{"compound": "TiNbCuAu", "space_group": "P4mm", "method": "DFT-r2SCAN", "ΔE_hull [meV per atom]": 71, "energy of cohesion [eV per atom]": 4.79, "electronic density of states at the Fermi level N(E_F) [per eV per atom]": 0.59, "bare Sommerfeld coefficient [mJ/(mol K²)]": 5.52, "density [g/cm³]": 10.48, "formation enthalpy with spin-orbit coupling [eV per atom]": -0.197}
{"compound": "Al₂Sc₉Zr", "space_group": "P4/mmm, no. 123", "method": "DFT-r2SCAN", "ΔE_hull [meV per atom]": 58, "energy of cohesion [eV per atom]": 4.23, "electronic density of states at the Fermi level N(E_F) [per eV per atom]": 0.94, "bare Sommerfeld coefficient [mJ/(mol K²)]": 26.8, "density [g/cm³]": 3.35}
{"compound": "Co₃Fe₃Hf₄Mn₂", "space_group": "P1̄, no. 2", "method": "PBEsol+DMFT", "γ_el [mJ/(mol K²)]": 76.02}
{"compound": "ScPdSn", "space_group": "F-43m", "method": "DFT-r2SCAN", "wavenumber of the lowest-lying optical phonon at the Brillouin zone centre (negative if imaginary) [cm-1]": 149.2, "mean linear thermal expansivity at room temperature [10⁻⁶/K]": 10.28, "thermodynamic Grüneisen parameter γ_th at room temperature": 1.694, "isobaric heat capacity C_p at room temperature [J/(mol K)]": 74.49, "entropy at 298.15 K [J/(mol K)]": 110.88}
{"compound": "indium titanate (In2TiO5)", "space_group": "Pnma, no. 62", "method": "self-consistent phonons (a learned potential corrected by r2SCAN, on DFT's structure as the potential relaxed it when warm)", "dynamical stabilization temperature (SCPH, r2SCAN-corrected potential) [K]": 0.0, "anharmonicity measure σ^A at room temperature without zero-point motion (SCPH, r2SCAN-corrected potential)": 0.22, "static frequency of the softest cell-doubling mode at room temperature (SCPH, r2SCAN-corrected potential) [cm-1]": 73, "static frequency of the lowest Γ-point optical phonon at room temperature from SCPH with an r2SCAN-corrected potential [cm-1]": 68, "lowest static phonon frequency in the supercell at room temperature (SCPH, r2SCAN-corrected potential) [cm-1]": 66, "lattice vibrational entropy at room temperature (SCPH, ML force field corrected to r2SCAN) [J/(mol K)]": 156.8}
{"compound": "amorphous Ga₁₇Ge₂₃Se₆₀", "method": "r2SCAN+rVV10", "remark": "a learned potential made the glass", "vibrational entropy at 300 K [k_B per atom]": 4.68, "zero-point vibrational energy [meV per atom]": 28.0}
{"compound": "BeTi", "space_group": "Pm3̄m, no. 221", "method": "DFT-r2SCAN", "ΔE_hull [meV per atom]": 27, "energy of cohesion [eV per atom]": 4.40, "electronic density of states at the Fermi level N(E_F) [per eV per atom]": 0.24, "bare Sommerfeld coefficient [mJ/(mol K²)]": 1.12, "density [g/cm³]": 3.76}
{"compound": "Cr2NiRh6", "space_group": "C2/m", "method": "DFT-r2SCAN", "ΔE_hull [meV per atom]": 64, "energy of cohesion [eV per atom]": 4.99, "electronic density of states at the Fermi level N(E_F) [per eV per atom]": 0.93, "bare Sommerfeld coefficient [mJ/(mol K²)]": 19.62, "density [g/cm³]": 10.78}